According to DFT (r2SCAN), YZrGe4 [No. 38] has an imaginary dielectric function ε2 (interband only) at 3 eV of 17 and an imaginary dielectric function ε2 (interband only) at 5 eV of 12. At the DFT (r2SCAN) level, LiSrN [P42/mmc] shows a dimensionless Fröhlich coupling strength for electrons of 0.743, an electron polaron binding energy of 41 meV, a polaron mass for electrons of 0.31 m_0, a hole Fröhlich parameter αh of 1.87, an Eb (hole polaron) of 104 meV and a polaron-renormalized hole effective mass of 2.4 m_0. At the DFT (r2SCAN) level, BiXeF9 [No. 2] shows a r2SCAN band gap without spin-orbit coupling of 2.68 eV. At the DFT (r2SCAN) level, V2FePd [No. 123] shows a principal component of the electric field gradient at the vanadium site of 1.02 ×10²¹ V/m², an EFG asymmetry (V) of 0.00, an abs(CQ) for V of 1.28 MHz, a maximum vanadium nuclear quadrupole resonance (NQR) frequency of 0.274 MHz, a principal component of the electric field gradient at the iron site of 1.39 ×10²¹ V/m² and an EFG asymmetry (Fe) of 0.00. According to DFT (r2SCAN), MnFe2Ru [No. 216] has a R at λ = 450 nm of 59 %, a R at λ = 550 nm of 64 %, a R at λ = 633 nm of 64 % and a R at λ = 650 nm of 63 %. According to DFT (r2SCAN), CaRh4Sn6 [I-42m] has a ΔHf of -0.60 eV atom⁻¹. At the DFT (PBEsol) level, MgH4O2Cl2 [C2/m] (remark: without LO-TO splitting) shows a highest phonon wavenumber at q = 0 (without LO–TO splitting) of 3405 1/cm. At the PBE0 level, Ca incorporated on the Zr sublattice next to Sr incorporated on the Zr sublattice in monoclinic ZrO2 (remark: the host may rearrange around Ca_Zr–Sr_Zr(0); the host may rearrange around Ca_Zr(0); the host may rearrange around Sr_Zr(0)) shows a complex binding energy for (Ca_Zr–Sr_Zr)⁰ formed from Ca_Zr⁰ + Sr_Zr⁰ (> 0 is attractive) of 1.28 eV. According to DFT (r2SCAN), monoclinic WO3 [P21/c] (+1% uniaxial strain along [010]) (remark: doubtful: the cell isn't fully relaxed) has a lowest ω_opt(Γ) (< 0 if imaginary) of 37.72 1/cm. According to DFT (r2SCAN), RbHTeOF4 [No. 15] has a static dielectric constant of 5.7. According to r2SCAN with HSE06 band edges, the TaRh3/InP(110) interface (remark: this method failed its lab check) has a ΦBn of 0.50 eV and a ΦBp of 0.83 eV. At the hybrid DFT (HSE06) level, Al on a lattice site next to Ga on a lattice site in Si shows a complex binding energy for (Al_Si–Ga_Si)⁰ formed from Al_Si⁻ + Ga_Si⁻ + 2 h⁺ (> 0 is attractive) of 0.76 eV, a complex binding energy for (Al_Si–Ga_Si)⁻ formed from Al_Si⁻ + Ga_Si⁻ + h⁺ (> 0 is attractive) of 0.28 eV and a complex binding energy for (Al_Si–Ga_Si)²⁻ formed from Al_Si⁻ + Ga_Si⁻ (> 0 is attractive) of -0.67 eV. According to r2SCAN0, galena (PbS) [No. 225] has an elastic stiffness constant C33 of 145 GPa, an elastic stiffness constant C44 of 22.1 GPa and an elastic stiffness constant C66 of 22.1 GPa. When it is measured, the C44 is 24.8 GPa (300 K). At the DFT (r2SCAN) level, the (110) surface of FeCo3Ga2 [P4/mmm] (ending in FeCo3Ga2 over FeCo3Ga2) shows an electron work function of 4.83 eV. At the DFT (r2SCAN) level, Cs2Pb2Po(CO3)F2 [No. 187] shows a ΔHf of -1.78 eV atom⁻¹. According to r2SCAN+rVV10, SrLaPt [No. 59] has a shear modulus of elasticity of 14 GPa and a modulus of elasticity of 36 GPa.